| Crystal | Space group | System | Functional | Remark | Result |
|---|---|---|---|---|---|
| IGZO | P2/m, no. 10 | substitutional Li impurity at the Zn site next to a vacancy on the Ga sublattice, ordered alloy structure | PBE0 | Li_Zn–v_Ga(-3) can rearrange into a lower defect; Li_Zn–v_Ga can rearrange into a lower defect; v_Ga(-2) can rearrange into a lower defect; v_Ga can rearrange into a lower defect | binding energy (Li_{Zn}^{-} + V_{Ga}^{2-} → (Li_{Zn}–V_{Ga})^{3-}, energy cost of separating the pair) -0.34 eV |
| FeCo8 | C2/m, no. 12 | - | BEEF-vdW | - | magnetization M 1.72 μB/atom |
| Sr2CoNbO6 | Fm-3m | - | r2SCAN meta-GGA | - | K0 188 GPa |
| PbHfV2O8 | P-3m1, no. 164 | - | r2SCAN meta-GGA | - | conduction-band effective mass 1.70 mₑ |
| ZrTi3Pd2 | Amm2, no. 38 | - | HSE06 hybrid DFT | - | mean atomic volume 16.9 A^3/atom |
| Ba3MgU2O9 | P-3m1, no. 164 | - | r2SCAN+U | - | per-atom electron population of the occupied Ba(5p) states 5.9; occupied Ba 5p band centre relative to the VBM -12.22 eV; per-atom electron population of the occupied U(6d) states 1.6; occupied U 6d band centre relative to the VBM -3.95 eV; per-atom electron population of the occupied U(5f) states 2.6; occupied U 5f band centre relative to the VBM -1.65 eV |
| BeCdSn2As4 | I-4 | holes | r2SCAN with spin–orbit coupling | The undoped crystal's own electrons and holes change the coefficient by 10 μV/K or more up to 10¹⁸ per cm³ at 600 K and up to 10¹⁹ at 900 K, and the second set's often at heavier doping and lower temperature too. Those values, of which some even have their sign reversed, hang on the gap, and on giving electrons and holes the same relaxation time. r2SCAN usually makes a gap too narrow. HSE06 gives these bands a gap of 0.77 eV | maximum power factor per unit relaxation time (PF/τ) for Seebeck magnitudes ≥ 100 μV/K at 300 K 6.2 ×10¹⁰ W/(m K² s); maximum power factor per unit relaxation time (PF/τ) for Seebeck magnitudes ≥ 100 μV/K at 600 K 27 ×10¹⁰ W/(m K² s) |
| BaCa2WN4 | Pbca | - | r2SCAN meta-GGA | - | electron DOS mass mde 3.2 mₑ; effective density of states at the conduction band edge at 300 K 1.4e+20 cm⁻³; energy separation to the next conduction band 0.00 eV; effective mass of a hole (m*h) 6.9 mₑ; effective hole mass for density of states calculations 10 mₑ; valence-band effective DOS at 300 K 8.4e+20 cm⁻³ |